Simulation summary

AgFePd₂ in No. 160 by r²SCAN → Fe 3d contribution to N(EF) in states per eV per Fe atom 0.88, Pd 4d contribution to N(EF) in states per eV per Pd atom 0.34, Ag 4d contribution to N(EF) in states per eV per Ag atom 0.040
Ag2Zn7Ga2 in C2/m by r²SCAN → Ag 4d contribution to N(EF) in states per eV per Ag atom 0.051, Zn 3d contribution to N(EF) in states per eV per Zn atom 0.007, Ga 4s contribution to N(EF) in states per eV per Ga atom 0.090, Ga 4p contribution to N(EF) in states per eV per Ga atom 0.34
Al₄CuZn in No. 141 by r²SCAN → Cu 3d contribution to N(EF) in states per eV per Cu atom 0.054, Zn 3d contribution to N(EF) in states per eV per Zn atom 0.013, Al 3p contribution to N(EF) in states per eV per Al atom 0.23
Mg₃Zr₁₃ in No. 38 by r²SCAN → Zr 4d contribution to N(EF) in states per eV per Zr atom 0.89
CuLa₂P₃Rh₄ in No. 115 by r²SCAN → La 5d contribution to N(EF) in states per eV per La atom 0.38, La 4f contribution to N(EF) in states per eV per La atom 0.059, Rh 4d contribution to N(EF) in states per eV per Rh atom 0.53, Cu 3d contribution to N(EF) in states per eV per Cu atom 0.13, P 3p contribution to N(EF) in states per eV per P atom 0.25
Ba6Pt2Br3Cl in C2/m by r2SCAN+rVV10 → Ba 5d contribution to N(EF) in states per eV per Ba atom 0.64, Pt 5d contribution to N(EF) in states per eV per Pt atom 0.049, Br 4p contribution to N(EF) in states per eV per Br atom 0.050, Cl 3p contribution to N(EF) in states per eV per Cl atom 0.026
Nb₆SnZn in No. 65 by r²SCAN → Nb 4d contribution to N(EF) in states per eV per Nb atom 0.70, Zn 3d contribution to N(EF) in states per eV per Zn atom 0.019, Sn 5s contribution to N(EF) in states per eV per Sn atom 0.012, Sn 5p contribution to N(EF) in states per eV per Sn atom 0.18
SrPd4Zn8 in I4/mmm by r²SCAN → Sr 4d contribution to N(EF) in states per eV per Sr atom 0.73, Pd 4d contribution to N(EF) in states per eV per Pd atom 0.18, Zn 3d contribution to N(EF) in states per eV per Zn atom 0.008
Al₂CeGe₂ in No. 164 by r²SCAN → Ce 5d contribution to N(EF) in states per eV per Ce atom 0.68, Ce 4f contribution to N(EF) in states per eV per Ce atom 0.60, Al 3p contribution to N(EF) in states per eV per Al atom 0.14, Ge 4s contribution to N(EF) in states per eV per Ge atom 0.044, Ge 4p contribution to N(EF) in states per eV per Ge atom 0.14
Mg₃Sc₄Th in No. 123 by r²SCAN → Th 6d contribution to N(EF) in states per eV per Th atom 0.71, Th 5f contribution to N(EF) in states per eV per Th atom 0.32, Sc 3d contribution to N(EF) in states per eV per Sc atom 1.33
CeTl2Sn in P4/mmm by r²SCAN → Ce 5d contribution to N(EF) in states per eV per Ce atom 0.51, Ce 4f contribution to N(EF) in states per eV per Ce atom 0.98, Tl 6s contribution to N(EF) in states per eV per Tl atom 0.082, Tl 6p contribution to N(EF) in states per eV per Tl atom 0.32, Sn 5s contribution to N(EF) in states per eV per Sn atom 0.058, Sn 5p contribution to N(EF) in states per eV per Sn atom 0.35
PdTe₂ in No. 64 by r2SCAN+rVV10 → Pd 4d contribution to N(EF) in states per eV per Pd atom 0.30, Te 5s contribution to N(EF) in states per eV per Te atom 0.029, Te 5p contribution to N(EF) in states per eV per Te atom 0.47